Calculated properties

At the MACE-MPA-0 (machine-learned potential) level, MnSe (P63/mmc) shows a conventional cell volume of 80.53 Å³, a number of formula units Z of 2 and a volume per atom of 20.13 Å³.
At the BEEF-vdW level, Mo<sub>4</sub>HfSe<sub>9</sub>Te (P3m1, trigonal) shows a cell volume V of 343.1 Å³, a number of formula units Z of 1 and a volume per atom of 22.87 Å³.
At the HSE06 level, Zr<sub>5</sub>Cd<sub>2</sub>C<sub>3</sub> (zirconium cadmium carbide) (R-3m, rhombohedral) shows a volume of the conventional unit cell (hexagonal axes) of 518.1 Å³ and a number of atoms in the cell of 30.
At the PBEsol level, Cr4Fe (I4/m) shows a unit cell volume of 110.1 Å³, a number of formula units Z of 2 and a volume per atom of 11.01 Å³.
According to PBEsol, AuCu3-type Al<sub>3</sub>Pu has a volume of the unit cell of 74.48 Å³, a number of atoms in the cell of 4 and a volume per atom of 18.62 Å³.
At the PBE level, Ge7Si (P3m1) shows a unit cell volume of 187.6 Å³ and a number of formula units Z of 1.
According to PBE, ZnCuTeI (Pmm2, orthorhombic) has a unit cell volume (Z = 1) of 117.5 Å³.
At the r²SCAN+U level, CrTmTeO<sub>6</sub> (P-31c, trigonal) shows a unit-cell volume of 214.7 Å³ and a number of formula units Z of 2.
At the r2SCAN level, intermetallic AuInPb (F-43m, cubic) shows a volume of the conventional unit cell (12 atoms) of 314.3 Å³.
According to PBEsol, GaLuAg<sub>2</sub>Se<sub>2</sub>Te<sub>2</sub> (C2, monoclinic) has a unit cell volume of 461.9 Å³ and a number of atoms in the cell of 16.
According to HSE06, HfTi3Ge2 (Fmm2) has a cell volume V of 405.7 Å³ and a number of formula units Z of 4.
At the MACE-MPA-0 (machine-learned potential) level, intermetallic RhCu (Pmma, orthorhombic) shows a cell volume (Z = 2) of 52.83 Å³.
According to MACE-MPA-0 (machine-learned potential), In4N2PAs (R3m) has a unit cell volume (hexagonal axes) of 510.0 Å³, a number of formula units Z of 3 and a volume per atom of 21.25 Å³.
At the PBEsol level, TiRh4Al5 (P4/mmm) shows a cell volume (10 atoms) of 136.9 Å³ and a volume per atom of 13.69 Å³.
According to r²SCAN+rVV10, RbInTe<sub>2</sub> (rubidium indium telluride) (C2/c, monoclinic) has a cell volume of 2601 Å³ and a number of atoms in the cell of 64.
According to PBE, Ba2 In1 Nd1 (Fm-3m, #225) has a conventional cell volume of 662.5 Å³ and a number of atoms in the cell of 16.